Formula  Symmetry  Theory  Volume at 300 K with vibrations by PBEsol [Å³ per atom]
tetragonal TaP (tantalum monophosphide)  I4_1md  PBEsol, at 300 K with vibrations  15.53
ZrTaN2  P63/mmc  PBEsol, at 300 K with vibrations  11.13
Hf2MoB2  P4/mbm  PBEsol, at 300 K with vibrations  13.14
HoAgCdZn  F-43m  PBEsol, at 300 K with vibrations  19.46